r2SCAN gives orthorhombic Os1 Pt15 Se16 (Fmm2) a net magnetic moment of 0.00 μB per formula unit.
PBE gives ZrB (Pnma) a net magnetic moment of 0.00 μB per formula unit.
r2SCAN gives tetragonal Co1 Ge1 S3 (I4_1/amd) a net magnetic moment of 0.00 μB per formula unit.
PBE+U predicts that tetragonal Gd2 La2 Ni3 O10 (I4/mmm) (remark: another spin order may be lower) has a net magnetic moment of 18.00 μB per formula unit.
LDA gives cubic Cr1 Ga1 Mn2 (Fm-3m) (remark: doubtful) a net magnetic moment of 3.71 μB per formula unit.
r2SCAN predicts that Y6Sb5Te (C2/m) has a net magnetic moment of 0.00 μB per formula unit.
r²SCAN+rVV10 predicts that hexagonal Ba1 Cu3 Te3 (P6_3/m) has a net magnetic moment of 0.00 μB per formula unit.
r2SCAN predicts that Th2Mn2C3 (C2/m) has a net magnetic moment of 0.00 μB per formula unit.